Calculated properties

At the r2SCAN+rVV10 level, RbZrCl₅ (space group C2/c, monoclinic) shows a unit cell volume of 808.6 Å³ and a number of atoms in the cell of 28.

According to SevenNet-l3i5 (machine-learned potential), Sr₄PBiO (space group I4mm, tetragonal) has a unit cell volume of 416.8 Å³, a number of atoms in the cell of 14 and a volume per atom of 29.77 Å³.

According to MS2, TiAsH (space group F-43m, cubic) has a unit cell volume of 188.8 Å³, a number of atoms in the cell of 12 and a volume per atom of 15.73 Å³.

At the OFR2 level, Hf₂NbN (space group Cmmm, orthorhombic) shows a unit cell volume of 128.9 Å³ and a number of atoms in the cell of 8.

At the DFT-PBEsol level, Cd₃Zn₅Se₄Te₄ (space group R3m, rhombohedral) shows a unit cell volume (hexagonal axes) of 1312 Å³, a number of formula units Z of 3 and a volume per atom of 27.32 Å³.

At the DFT (r2SCAN) level, CoCuAl (space group I4mm, tetragonal) shows a unit cell volume of 69.39 Å³ and a number of formula units Z of 2.

According to mBEEF, Nb2Fe3Sn2 (space group R3m) has a unit cell volume (hexagonal axes) of 320.0 Å³ and a number of formula units Z of 3.

At the LAK level, Ti4AlSiC2 (space group P-6m2) shows a unit cell volume (Z = 1) of 108.9 Å³.

At the r2SCAN+U+rVV10 level, CoTeO₃ (space group R-3, rhombohedral) shows a unit cell volume (hexagonal axes, Z = 6) of 437.7 Å³ and a volume per atom of 14.59 Å³.

According to PET-MAD-S 1.6+D3(BJ) (machine-learned potential), BaInBO₃F₂ (space group P6₃/m, hexagonal) has a unit cell volume (16 atoms) of 209.3 Å³.

According to hybrid DFT (HSE06), TaNi₂In (space group Fm-3m, cubic) has a unit cell volume of 229.3 Å³, a number of atoms in the cell of 16 and a volume per atom of 14.33 Å³.

According to HSE12s+SOC, YNi₃ZnAl (space group P2/m, monoclinic) has a unit cell volume (6 atoms) of 87.93 Å³.

At the DFT (r2SCAN) level, CuMoS₃ (space group Pmc2₁, orthorhombic) shows a unit cell volume (20 atoms) of 434.8 Å³.

According to DFT (r2SCAN), Sr₂SnS₃ (space group C2/c, monoclinic) has a unit cell volume of 643.6 Å³, a number of atoms in the cell of 24 and a volume per atom of 26.82 Å³.

According to DFT-PBE, TaGeC₂ (space group P3m1, trigonal) has a unit cell volume of 159.1 Å³ and a number of formula units Z of 3.

According to DFT (r2SCAN), YMnCo₃B (space group P6/mmm, hexagonal) has a unit cell volume (12 atoms) of 155.3 Å³.

At the PET-OMat-S+D3(BJ) (machine-learned potential) level, Hg4STeSe2 (space group Cm) shows a unit cell volume of 477.1 Å³ and a number of atoms in the cell of 16.

At the r2SCAN+rVV10 level, PtMnTe₄ (space group P2/m, monoclinic) (remark: not the ground state) shows a unit cell volume (Z = 1) of 154.8 Å³.

At the DFT-PBEsol level, TiTaSi (space group Pnma, orthorhombic) shows a unit cell volume of 191.0 Å³ and a number of formula units Z of 4.

According to PET-MAD-S 1.6 (machine-learned potential), Nb₃VB₄ (space group Cm, monoclinic) has a unit cell volume (Z = 2) of 174.4 Å³.

At the SevenNet-l3i5 (machine-learned potential) level, ZnCuP₂O₇ (space group P1, triclinic) shows a unit cell volume of 127.1 Å³ and a number of atoms in the cell of 11.

At the WC level, Cu₂SnTe₃ (space group Imm2, orthorhombic) shows a unit cell volume (Z = 2) of 345.6 Å³ and a volume per atom of 28.80 Å³.

According to DFT (r2SCAN), wurtzite BeO (space group P63mc) has a unit cell volume of 27.40 Å³ and a number of formula units Z of 2.

According to DFT (LDA), Li₃AgI₄ (space group I-42m, tetragonal) has a unit cell volume (16 atoms) of 488.8 Å³ and a volume per atom of 30.55 Å³.

According to r2SCAN+rVV10, CdZn4Se5 (space group I-4) has a unit cell volume of 469.8 Å³, a number of atoms in the cell of 20 and a volume per atom of 23.49 Å³.

At the hybrid DFT (HSE06) level, Ba₃Rh₆Zn₂Cd (space group C2/m, monoclinic) shows a unit cell volume of 579.7 Å³ and a number of atoms in the cell of 24.

At the vdW-DF-cx level, TaSn (space group P63/mmc) shows a unit cell volume of 108.2 Å³ and a number of formula units Z of 2.

At the DFT (r2SCAN) level, BaRhO₆I (space group P312, trigonal) (remark: doubtful: two programs disagree under PBEsol) shows a unit cell volume of 137.5 Å³ and a number of formula units Z of 1.

According to DFT-PBEsol, Mg₃Pt₂In (space group P4/mmm, tetragonal) has a unit cell volume of 105.3 Å³ and a number of formula units Z of 1.

According to DFT-PBEsol, Ag2GeS3 (space group Cmc21) has a unit cell volume of 518.6 Å³, a number of formula units Z of 4 and a volume per atom of 21.61 Å³.

According to DFT (r2SCAN), TiCuSb (space group Cmcm, orthorhombic) has a unit cell volume (Z = 4) of 203.4 Å³ and a volume per atom of 16.95 Å³.

At the DFT (r2SCAN) level, MgPd₂Al₂ (space group P-1, triclinic) shows a unit cell volume of 80.42 Å³, a number of formula units Z of 1 and a volume per atom of 16.08 Å³.